According to r2SCAN+U, HgNiO$_6$Pu in C2/c has a Hg 5d orbital occupancy per atom of 9.7, a VBM-referenced center of mass of the occupied Hg 5d partial DOS of -5.00 eV, a Ni 3d orbital occupancy per atom of 8.0, a VBM-referenced center of mass of the occupied Ni 3d partial DOS of -3.50 eV, a Pu 6d orbital occupancy per atom of 1.6 and a VBM-referenced center of mass of the occupied Pu 6d partial DOS of -3.93 eV.

According to r2SCAN+U, B$_2$InMnO$_6$ in P-1 (at 600 K) has a κ$_{lat}$ of 5.6 W/(m K), a κ$_{lat}$ without phonon-isotope scattering of 5.7 W/(m K), a κ$_L$ at 100 nm grain size of 4.3 W/(m K), a thermal diffusivity α (lattice only) of 1.6 mm²/s, an isochoric heat capacity per unit volume of 3.58 MJ/(m³ K) and an anharmonic phonon linewidth as a percentage of phonon frequency (weighted by heat capacity) of 2.5.

According to r²SCAN, Na2TlInBr4 in P2/m (-3% uniaxial strain along [100]) (remark: without LO-TO splitting) has a top zone-centre optical mode of 158 cm-1.

At the r²SCAN level, KO$_3$Pd$_2$ in R-3m (at 300 K) shows a median speed of heat-carrying phonons along the lowest-κ direction of 1.9 km/s and a median τ$_{ph}$ (heat carriers, lowest-κ direction) of 17 ps.

At the r²SCAN level, Mn2GeBr6 in C2/m shows a total magnetic moment per atom of 1.11 μB per atom.

At the r²SCAN level, B$_{12}$BeH$_{12}$ in I4/mcm shows a total magnetic moment per atom of 0.00 μB per atom.

According to HSE12s, AlAsIn$_3$Sb$_3$ in Amm2 has a volume of 31.8 Å³/atom.

At the r²SCAN level, AlBeH$_6$K in P312 shows a volume of 10.6 Å³/atom.